At the SG4 level, V2MoCu [Fm-3m] (remark: doubtful) shows an average electron speed at the Fermi level of 2.294 10⁵ m/s. At the DFT-HSE06 level, Ca3Ag [P-6m2] (remark: doubtful) shows an average electron speed at the Fermi level of 4.898 10⁵ m/s.